DFT results

At the GGA-PBE level, CoPbSn2 (space group Cmce) shows a unit cell volume of 717.1 Å³ and a number of formula units Z of 8.
At the PBE+U level, NaV3NbO9 (space group Pmn21) shows a volume of the unit cell of 367.9 Å³ and a number of formula units Z of 2.
According to GGA-PBEsol, GeSe2 (space group I-42d) has a volume of the conventional unit cell of 322.0 Å³ and a number of atoms in the cell of 12.
According to SCAN+rVV10, KLiMgTe2 (space group I-4m2) has a conventional cell volume (10 atoms) of 303.8 Å³.
At the GGA-PBEsol level, NaAgSc2TeSe3 (space group Pmmm) shows a unit cell volume of 175.2 Å³ and a number of formula units Z of 1.
According to r²SCAN, CdZn6O7 (space group R3m) has a cell volume (hexagonal axes) of 518.7 Å³ and a number of atoms in the cell of 42.
At the r²SCAN+rVV10 level, CsCuMnSe3 (space group P21/m) shows a cell volume V (Z = 2) of 302.4 Å³ and a volume per atom of 25.20 Å³.
At the SevenNet-l3i5 (machine-learned potential) level, Y3GeTeSe (space group C2) shows a cell volume of 320.2 Å³ and a number of formula units Z of 2.
At the PET-OMAD-S (machine-learned potential) level, Zr3NiN (space group Cmcm) shows a unit-cell volume (Z = 4) of 314.8 Å³.
According to r²SCAN+rVV10, Fe5Nb2O12 (space group R3) has a cell volume V (hexagonal axes) of 624.1 Å³ and a number of atoms in the cell of 57.
According to r²SCAN, Ta3BC2 (space group P-3m1) has a volume of the conventional unit cell (6 atoms) of 68.52 Å³ and a volume per atom of 11.42 Å³.
According to PET-OMat-S (machine-learned potential), Ir2In3 (space group P-3m1) has a unit cell volume (Z = 1) of 99.67 Å³ and a volume per atom of 19.93 Å³.
According to r²SCAN0, Nb3Au (space group Pm-3n) has a conventional cell volume (Z = 2) of 140.7 Å³.
At the SevenNet-0 (machine-learned potential) level, argyrodite Li6PO5Br shows a volume of the unit cell of 592.3 Å³ and a number of atoms in the cell of 52.
At the r²SCAN+D3(BJ)-ATM level, ZrSn2S3Se3 (space group P3m1) shows a unit cell volume of 222.0 Å³ and a number of formula units Z of 1.
According to r²SCAN+rVV10, YCuSi2 (space group Cmcm) has a unit cell volume (16 atoms) of 266.9 Å³.
According to GGA-PBEsol, ZrTiSi2 (space group Pmc21) has a cell volume V of 128.2 Å³ and a number of formula units Z of 2.
At the r²SCANh level, CaO2 (space group I4/mmm) shows a conventional cell volume of 71.40 Å³ and a number of formula units Z of 2.
According to r²SCAN, CdSn5Te2S4 (space group C2/m) has a unit cell volume (Z = 2) of 637.2 Å³ and a volume per atom of 26.55 Å³.
According to GGA-PBEsol, α-PbF2 has a unit cell volume of 189.8 Å³ and a number of formula units Z of 4.
According to MS2, NbIrZn (space group P-62m) has a unit cell volume (Z = 3) of 134.9 Å³.
At the r²SCAN level, Rb3GaO3 (space group C2/m) shows a unit cell volume of 561.7 Å³ and a number of formula units Z of 4.
At the GGA-PBEsol level, CoNi4Zn2Si8 (space group I4/mmm) shows a unit cell volume (Z = 2) of 392.4 Å³ and a volume per atom of 13.08 Å³.
At the PET-MAD-S 1.6 (machine-learned potential) level, Pt7Ag4 (space group C2/m) shows a cell volume of 351.3 Å³ and a number of atoms in the cell of 22.
At the GGA-PBE level, YAuSn (space group P63mc) shows a unit cell volume (Z = 2) of 143.3 Å³.
At the WC level, BaAg2Sn (space group R-3m) shows a conventional cell volume (hexagonal axes, 12 atoms) of 331.3 Å³ and a volume per atom of 27.61 Å³.
According to r²SCAN+U, Mg10NbV5O16 (space group Cm) has a unit cell volume (Z = 2) of 620.2 Å³.
At the GGA-PBEsol level, AcSeCl (space group F-43m) shows a unit-cell volume of 362.7 Å³ and a number of formula units Z of 4.
At the r²SCAN+rVV10 level, Au (space group Fm-3m) shows a unit cell volume of 68.92 Å³ and a number of atoms in the cell of 4.
According to r²SCAN, Fe3Co4Si (space group Im-3m) has a volume of the unit cell (Z = 2) of 180.0 Å³.
According to r²SCAN, Sr6Ag5Zn (space group Cmmm) has a unit-cell volume (24 atoms) of 709.0 Å³.
At the r²SCAN+rVV10 level, BaBiBr (space group P21/m) shows a cell volume of 211.4 Å³ and a number of formula units Z of 2.